First-principles data

crystal, space group, theory, total magnetic moment per formula unit [μB]
Ba2O7Ta2, #63, r²SCANh, 0.00